DFT results

When body-centered tetragonal In(101) grown on tetragonal Dy2O2Te(101) is calculated with r2SCAN+rVV10, the shortest interatomic distance across the interface is 2.39 angstrom and the potential step due to the interface dipole is 1.63 eV. We ran r2SCAN+rVV10 on tetragonal Pb2ZrTiO6(100) [perovskite (110)] grown on γ-Bi2MoO6(100) and found that its shortest interatomic distance across the interface is 1.91 angstrom. When fcc Cu(111) grown on rhombohedral GeSb2Te4(0001) is calculated with r2SCAN+rVV10, the shortest interatomic distance across the interface is 2.69 angstrom. We ran r2SCAN+rVV10 on fcc Pt(111) grown on scheelite CaWO4(112), lattice match 2 and found that its shortest interatomic distance across the interface is 2.00 angstrom and its potential step due to the interface dipole is 0.699 eV. We ran r2SCAN+rVV10 on cubic CoSi(100) grown on monoclinic B4C(010) and found that its shortest interatomic distance across the interface is 1.81 angstrom and its potential step due to the interface dipole is -0.23 eV. We ran r2SCAN+rVV10 on fcc Al(110) grown on rhombohedral AlF3(10-14) and found that its shortest interatomic distance across the interface is 1.87 angstrom and its potential step due to the interface dipole is -1.91 eV. We ran r2SCAN+rVV10 on fcc Ag(111) grown on orthorhombic Rb2Se3(110) and found that its shortest interatomic distance across the interface is 2.63 angstrom and its potential step due to the interface dipole is 1.05 eV. When orthorhombic NiGe(011) grown on trigonal BeF2(10-10) is calculated with r2SCAN+rVV10, the shortest interatomic distance across the interface is 2.11 angstrom and the potential step due to the interface dipole is 0.16 eV. We ran r2SCAN+rVV10 on L12 HfIr3(110) grown on pyrochlore La2Zr2O7(110) and found that its shortest interatomic distance across the interface is 2.01 angstrom and its potential step due to the interface dipole is 1.02 eV. When cubic LaPt2(111) grown on rhombohedral ZnSnF6(01-12) is calculated with r2SCAN+rVV10, the shortest interatomic distance across the interface is 2.31 angstrom and the potential step due to the interface dipole is -2.20 eV. When rhombohedral Sb(0001) grown on monoclinic HfZrO4(001) [ferroelectric hafnia (100)] is calculated with r2SCAN+rVV10, the shortest interatomic distance across the interface is 3.08 angstrom and the potential step due to the interface dipole is -0.48 eV. When orthorhombic Zn2SnO4(001) [spinel (100)] grown on cubic Si(100) is calculated with r2SCAN+rVV10, the shortest interatomic distance across the interface is 1.70 angstrom and the potential step due to the interface dipole is -1.09 eV. We ran r2SCAN+rVV10 on tetragonal NbAs(001) grown on cubic BAs(110) and found that its shortest interatomic distance across the interface is 2.16 angstrom. When β′-NbRu(101) grown on tetragonal Ba3In2O6(001) is calculated with r2SCAN+rVV10, the shortest interatomic distance across the interface is 1.89 angstrom and the potential step due to the interface dipole is 1.61 eV. We ran r2SCAN+rVV10 on hexagonal Hf(10-11) grown on brownmillerite Ba2In2O5(100) and found that its shortest interatomic distance across the interface is 1.94 angstrom and its potential step due to the interface dipole is 1.01 eV. When monoclinic NbSb2(001) grown on orthorhombic Gd3NbO7(100) is calculated with r2SCAN+rVV10, the shortest interatomic distance across the interface is 2.02 angstrom and the potential step due to the interface dipole is 0.99 eV.